Calculated properties

Compound, Symmetry, Functional, Result
hcp Re, P6₃/mmc, LDA, volume of the unit cell 28.57 Å³; number of atoms in the cell 2
antifluorite Mg2Ge, Fm-3m, r²SCAN+D4, cell volume V 255.6 Å³; number of atoms in the cell 12